Calculated properties

Compound	Space group	Case	Theory	Wavenumber below which modes carry 50% of the heat in a polycrystal with 100 nm grains [cm⁻¹]	Wavenumber below which modes carry 90% of the heat in a polycrystal with 100 nm grains [cm⁻¹]
HfSnO₄	Cmmm	at T = 300 K	DFT-r2SCAN	119	275